Calculated properties

DFT-PBEsol gives germanium substituting for aluminum in K2H2AlOF5 in Cmcm (site fraction 1/4) a total spin magnetic moment of the cell of 1 Bohr magnetons and a highest spin magnetic moment among all atomic sites of 0.272 Bohr magnetons.

HSE06 + spin-orbit coupling predicts that p-type transport in BiOSe in I4/mmm has a S at carrier concentration 1e+18 cm⁻³ and T = 300 K of 679 uV/K, a S at carrier concentration 1e+19 cm⁻³ and T = 300 K of 480 uV/K, a S at carrier concentration 1e+20 cm⁻³ and T = 300 K of 285 uV/K and a S at carrier concentration 1e+21 cm⁻³ and T = 300 K of 100 uV/K.

r2SCAN + spin-orbit coupling predicts that p-type transport in La2Ti2O5Se2 in C2/m (remark: The undoped crystal's own electrons and holes change the coefficient by 10 μV/K or more up to 10¹⁸ per cm³ at 900 K, and the second set's often at heavier doping and lower temperature too. Those values hang on the gap, and on giving electrons and holes the same relaxation time. r2SCAN usually makes a gap too narrow. HSE06 gives these bands a gap of 1.50 eV) has a S at carrier concentration 1e+18 cm⁻³ and T = 900 K of 319 uV/K, a S at carrier concentration 1e+19 cm⁻³ and T = 900 K of 394 uV/K, a S at carrier concentration 1e+20 cm⁻³ and T = 900 K of 213 uV/K and a S at carrier concentration 1e+21 cm⁻³ and T = 900 K of 97 uV/K.

DFT (r2SCAN) predicts that La2Ir4GaGe3 in P-4m2 has a plasma frequency of 3.69 eV, a √⟨v_F²⟩ of 4.02 ×10⁵ m/s, a λ × ρ_0 of 15.9 ×10⁻¹⁶ Ω m², a smallest principal plasma frequency of 2.51 eV, a max. plasma freq. of 4.15 eV and a resistivity–mean free path product along the best axis of 13.0 ×10⁻¹⁶ Ω m².

DFT (r2SCAN) predicts that a chemically disordered alloy of Sn0.619Si0.381O2 in P4_2/mnm has an average nearest-neighbor distance d(Sn–O) of 2.05 angstrom and an average nearest-neighbor distance d(Si–O) of 1.84 angstrom.

DFT (r2SCAN) gives Lu2PtSi in Amm2 an average net Bader charge per Lu atom of 1.65 e, an average net Bader charge per Pt atom of -2.01 e and an average net Bader charge per Si atom of -1.28 e.

hybrid DFT (HSE06) predicts that Mn5Fe2Ni3 in P4/mmm (remark: doubtful: it includes the strain energy of another functional's geometry) has a ΔE_f of 0.08 eV/atom.

r2SCAN+rVV10 gives Ti2PdAg in Fm-3m a mean atomic volume of 16.4 Å³/atom.